Simulation summary

Task: estimate the r²SCAN+rVV10 and r²SCAN result for MgCd2Se3 (space group Imm2).
Answer: elastic constant (C44) 22.5 GPa, elastic constant (C55) 22.6 GPa and elastic constant (C66) 8.5 GPa

Task: estimate the r²SCAN+rVV10 result for Ga (111) [Cmce] on PbS (110) [Fm-3m].
Answer: shortest distance across 2.33 Å

Q: What does r²SCAN+rVV10 give for Tl3NbS4 (space group I-43m)?
A: The bulk modulus is 28 GPa.

Q: What does r2SCAN give for GaZn3Au4Ba2 (space group P-4m2, no. 115) (biaxial ε∥ = +1.5%, (001) plane)?
A: The volume is 23.0 Å³/atom.

Q: What does r²SCAN+U give for MnNaSi2O6 (space group C2/c, no. 15) (at 300 kelvin)?
A: The frequency below which heat is carried in 100 nm grains (50%) is 110 cm-1 and the frequency below which heat is carried in 100 nm grains (90%) is 336 cm-1.

Task: estimate the r²SCAN+rVV10 result for amorphous hafnium silicon aluminum oxynitride (Hf0.56Si0.38Al0.06O0.924N0.697) (remark: a learned potential made the glass).
Answer: density 7.069 g/cm³, Young's modulus 159.895 GPa, mean coordination of the cations 5.129, mean bond length 1.991 Å and formation energy -2.507 eV/atom

Task: estimate the r2SCAN result for Al2Ga2MgBa (space group P-3m1, no. 164).
Answer: absorption of a small sphere in water (400 to 700 nm) 13 μm²/μm³ and absorption of a small sphere in water (700 to 1350 nm) 5.5 μm²/μm³

Q: What does r2SCAN give for Ga5Y9S21 (space group R3, no. 146)?
A: The calculated band gap is 2.06 eV.

Q: What does r2SCAN give for Mg4Sc3Y (space group P4/mmm, no. 123)?
A: The resistivity times mean free path along worst axis is 15.3 ×10⁻¹⁶ Ω m² and the spin polarisation of current is -10 %.

Q: What does r2SCAN give for CuAgCaF6 (space group P-31c, no. 163)?
A: The hole mass (in the ab plane) is 4.0 m_e and the hole mass (along c) is 3.4 m_e.

Q: What does r2SCAN give for Hf2TaC2 (space group C2/c)?
A: The formation energy is -0.82 eV/atom.

Task: estimate the HSE06 + spin-orbit coupling result for negative charge carriers (e⁻) in IrSF (space group P3m1, no. 156).
Answer: Seebeck coefficient at 900 K (doping 1e+18 per cm³) -790 μV/K, Seebeck coefficient at 900 K (doping 1e+19 per cm³) -591 μV/K, Seebeck coefficient at 900 K (doping 1e+20 per cm³) -394 μV/K and Seebeck coefficient at 900 K (doping 1e+21 per cm³) -201 μV/K

Task: estimate the r2SCAN result for V12MnAl3 (space group Pmmm).
Answer: formation energy -0.16 eV/atom

Q: What does r2SCAN give for TiSiC2 (space group R3m, no. 160)?
A: The mean electron effective mass is 0.82 m_e.

Task: estimate the RS-DDH result for NbTaBaO6 (space group Cm, no. 8).
Answer: calculated smallest direct gap 6.163 eV

Q: What does r²SCAN+U give for ZnFeP2O8 (space group P21/m, no. 11) (at 600 kelvin)?
A: The median free path (heat carriers) is 11 nm, the median speed (heat carriers) is 3.1 km/s and the median lifetime (heat carriers) is 3.1 ps.

Task: estimate the r2SCAN result for SmSeO3Cl (space group Pnma, no. 62).
Answer: mean Bader charge (Sm) 2.28 e, mean Bader charge (Se) 2.13 e, mean Bader charge (Cl) -0.77 e and mean Bader charge (O) -1.21 e

Task: estimate the r²SCAN shifted to the HSE06 gap result for VNaTeO5 (space group P21/c, no. 14).
Answer: refractive index at long wavelengths 2.03, electronic permittivity 4.11, refractive index at 589 nm 2.09, birefringence at long wavelengths 0.076, birefringence at 589 nm 0.075 and Abbe number 23

Q: What does r2SCAN give for the (2 1 0) surface of CoMoB (space group Pnma, no. 62) (terminated by B over Mo)?
A: The surface energy is 3.26 J/m2.

Q: What does r2SCAN give for In3AlSe4 (space group Pm-3m, no. 221)?
A: The density of states within about 0.4 eV of the Fermi level is 0.439 states/eV per atom and the highest zone-centre vibration of the computed cell is 151.0 cm⁻¹.

Q: What does r2SCAN give for MgGaAlTe2Se2 (space group C2) (remark: signs depend on the cell's orientation)?
A: The second-harmonic coefficient (d16) is 33.1 pm/V, the second-harmonic coefficient (d23) is -28.5 pm/V, the second-harmonic coefficient (d22) is 5.09 pm/V and the second-harmonic coefficient (d14) is 2.17 pm/V.

Task: estimate the r2SCAN result for AlNbPt2 (space group P4/mmm, no. 123).
Answer: bulk modulus 228 GPa

Q: What does r2SCAN give for L12 Ir3Zr?
A: The rms displacement along one axis at 0 K (Zr) is 0.032 Å and the rms displacement along one axis at 0 K (Ir) is 0.026 Å.

Task: estimate the HSE06 result for C16H15ClN4O2 (space group P-1, no. 2).
Answer: calculated band gap 2.75 eV